Calculated properties

## Ca2Co7CuO24Sr6 (P1, #1)
r²SCAN+U results
magnetisation: 0.49 T
spin polarisation at Fermi level: -6 %

## CePd2Al2 (P4/nmm)
DFT-r2SCAN results
magnetisation: 0.15 T
spin polarisation at Fermi level: 6 %